First-principles data

We ran r²SCAN on NpO3 in R-3c and found that its volume is 16.9 Å³ per atom. When GaSnBiTe in R3m is calculated with r2SCAN+rVV10, the colour CIELAB (L*) is 71, the colour CIELAB (a*) is 1, the colour CIELAB (b*) is -3 and the colour CIELAB (C*) is 3. We ran HSE on Rb2Li2HfTe4 in C222 and found that its computed least direct gap is 2.52 eV. When a Hf dopant on a Zr site in 1T-zirconium diselenide (under the most favorable growth conditions for the defect) is calculated with r2SCAN+rVV10 with HSE06 band edges, the formation energy with Fermi level at valence band top (charge 0) is -0.01 eV. We ran HSE on Na at an interstitial site in amorphous Hf–Si–N–O (18.2 at.% Hf, 18.2 at.% Si, 18.2 at.% N and 45.5 at.% O) (averaged over sites) (remark: this method missed its lab check in oxides; a learned potential made the glass; only 1 of 6 sites gave a value) and found that its vertical level above valence band (charge 0 to +1) is 2.62 eV and its vertical level below conduction band (charge 0 to +1) is 2.01 eV. When In2SnTe in I-42d is calculated with r²SCAN, the electronic permittivity by r2SCAN is 16.49. We ran HSE06+SOC on the Zn0.1875Cd0.8125S0.0625Te0.9375–MgSe0.1875Te0.8125 heterointerface, pseudomorphic on MgSe0.1875Te0.8125(001) and found that its electron barrier from the first layer into the second is 0.846 eV, its hole barrier from the first layer into the second is 0.765 eV, its computed first layer's gap is 1.269 eV and its computed second layer's gap is 2.880 eV. When CeI2Br6 in C2/c is calculated with r2SCAN+rVV10, the hole mass (at 2° from the normal to the ab plane) is 2.1 m_e, the hole mass (at 2° from a) is 16 m_e and the hole mass (along b) is 17 m_e. We ran r²SCAN on KVO2(SO4)·H2O in P212121 and found that its field gradient Vzz (K) is 0.75 ×10²¹ V/m², its field gradient's asymmetry (K) is 0.79, its quadrupole coupling size (K) is 1.09 MHz, its highest NQR line (K) is 0.600 MHz, its field gradient Vzz (V) is -4.05 ×10²¹ V/m² and its field gradient's asymmetry (V) is 0.54. We ran r²SCAN on rocksalt yttrium arsenide and found that its highest phonon frequency is 216 cm-1, its mean phonon frequency is 152 cm-1, its Debye temperature of the mean phonon frequency is 292 K, its widest phonon gap is 0 cm-1, its zero point energy is 28.3 meV/atom and its isochoric specific heat at 298 K is 0.290 J/(g K). We ran r²SCAN on the (001) surface of KY2BiAl2Ti2O12 in P1 and found that its surface energy is 1.30 J/m². We ran r²SCAN on Na3Sc(BO3)2 in P2_1/c (300 K) and found that its median speed (heat carriers along the best direction) is 2.6 km/s. We ran r2SCAN+U+rVV10 on CsMnCl3 in Pm-3m and found that its mean spins with what they induce (Mn) is 5 μB. We ran r²SCAN on FeNi4Pt3 in Immm and found that its elastic constant (C44) is 121 GPa, its elastic constant (C55) is 125 GPa and its elastic constant (C66) is 125 GPa. We ran r2SCAN+rVV10 on Ag3TaTe4 in P-43m (at 600 K) and found that its lattice thermal conductivity is 0.96 W/(m K), its isotopically pure lattice thermal conductivity is 0.96 W/(m K), its lattice thermal conductivity in 100 nm grains is 0.62 W/(m K), its lattice thermal diffusivity is 0.75 mm²/s, its isochoric heat capacity is 1.28 MJ/(m³ K) and its heat capacity weighted anharmonic linewidth percent of frequency is 5.9. We ran r²SCAN on LiVF6 in C2/m and found that its energy above hull is 0.0 meV/atom, its cohesive energy is 4.48 eV/atom and its density is 2.82 g/cm³. When kyanite (Al2SiO5) (temperature: 300) is calculated with Boltzmann equation in r2SCAN, the mean lattice thermal conductivity at 300 K by the Boltzmann equation in r2SCAN is 23.31 W/(m K), the lattice thermal conductivity in r2SCAN at 300 K in the worst direction is 21.2 W/(m K), the ratio of the best direction's lattice thermal conductivity to the worst's at 300 K by the Boltzmann equation in r2SCAN is 1.26, the mean width of the phonons, as a share of their frequency, at 300 K by the Boltzmann equation in r2SCAN is 0.76 % and the share of the lattice thermal conductivity that is tunnelling between modes at 300 K by the Boltzmann equation in r2SCAN is 3.60 %. In experiments on it, the thermal conductivity is 17.4 W/(m K) (kyanite, polycrystal, 298 K). We ran r²SCAN on a (100)-oriented surface of BaCaNi3Ge2 in Pmma (spin polarization neglected) and found that its work function is 3.49 eV. We ran r²SCAN on Sn-119 Mossbauer data on La4Sn2C in I4/mmm and found that its isomer shift against CaSnO3 or SnO2 (Sn) is 1.85 mm/s, its quadrupole splitting (Sn) is 0.65 mm/s, its field gradient Vzz (Sn) is -7.90 ×10²¹ V/m² and its field gradient's asymmetry (Sn) is 0.00. We ran r2SCAN+U on BaWF5 in C2/c and found that its Curie Weiss temperature is -18 K. When Ba2ZrSe4 in I4/mmm is calculated with r2SCAN and r2SCAN+rVV10, the static permittivity is 49.1. When a 2D slab of titanium dibromide (TiBr2) in C2/m (2L) is calculated with rVV10, the surface ionization energy is 4.52 eV. We ran r²SCAN on CuRuSe4 in P2_1/c and found that its density is 7.18 g/cm³, its energy above competing phases is 10 meV/atom, its cohesive energy is 3.71 eV/atom and its states at Fermi level is 0.48 per eV per atom. We ran r²SCAN on calcium tungstate (CaWO4) in P2/c and found that its elastic constant (C44) is 44.8 GPa, its elastic constant (C55) is 56.9 GPa, its elastic constant (C66) is 30.1 GPa, its elastic constant (C15) is -5.2 GPa, its elastic constant (C25) is -43.3 GPa and its elastic constant (C35) is 9.5 GPa. We ran HSE on PdIn2 in I4/mcm (remark: doubtful) and found that its density of states within about 0.2 eV of the Fermi level is 0.324 states/eV per atom. We ran r2SCAN+SOC on free holes in strontium dodecahydro-closo-dodecaborate (SrB12H12) in P31c (remark: The holes are so heavy that they may hop rather than move in bands, which the calculation assumes) and found that its Seebeck coefficient at 300 K (doping 1e+18 per cm³) is 795 μV/K, its Seebeck coefficient at 300 K (doping 1e+19 per cm³) is 597 μV/K, its Seebeck coefficient at 300 K (doping 1e+20 per cm³) is 399 μV/K and its Seebeck coefficient at 300 K (doping 1e+21 per cm³) is 202 μV/K. We ran r2SCAN with HSE06 band edges on a F dopant on an O site in SrAgAsO4 in Cmcm (Wyckoff site 8f, x = 0, y = 0.25, z = 0.56, chemical potentials fixed by the decomposition phases) and found that its formation energy with Fermi level at valence band top (charge +1) is 0.22 eV and its formation energy with Fermi level at valence band top (charge -1) is 3.75 eV. When CsNaFeBr4 in P-1 is calculated with r2SCAN+U+rVV10 shifted to the HSE06 gap, the refractive index at long wavelengths is 1.74, the electronic permittivity is 3.02, the refractive index at 589 nm is 1.77, the birefringence at long wavelengths is 0.031, the birefringence at 589 nm is 0.034 and the Abbe number is 30. When Ti4InAlC2 in P-6m2 is calculated with r²SCAN (remark: metallic, and in good metals electrons carry most of the heat), the electronic thermal conductivity by Wiedemann Franz at 300 K is 62 W/(m K), the bulk over shear modulus is 1.24, the longitudinal sound speed is 7.58 km/s, the transverse sound speed is 4.72 km/s, the mean sound speed is 5.20 km/s, the Debye temperature is 636 K and the minimum lattice thermal conductivity is 1.6 W/(m K). When P at an interstitial site in wurtzite zinc oxide in P6_3mc (under the most favorable growth conditions for the defect) is calculated with r2SCAN with HSE06 band edges (remark: further charges may be stable), the formation energy with Fermi level at valence band top (charge +2) is 0.48 eV, the formation energy with Fermi level at valence band top (charge +1) is 2.43 eV and the formation energy with Fermi level at valence band top (charge -1) is 7.58 eV. When a neutral Zr-on-Sn antisite (site 2 of 2) in Hf2ZrSn2S10 in Cm (30-atom cell, μ_i = μ_i(pure element)) is calculated with LDA (remark: doubtful: it includes the strain energy of another functional's geometry), the defect formation energy is -3.66 eV. We ran r²SCAN on Pr2Mn4GeSiC2 in Amm2 (remark: 4f moments left out) and found that its largest atomic moment is 2.62 μB, its magnetisation is 0.00 T, its size of the spin polarisation at Fermi level is 0.00 % and its lead of parallel spins over the best other order is -100.6 meV per magnetic atom.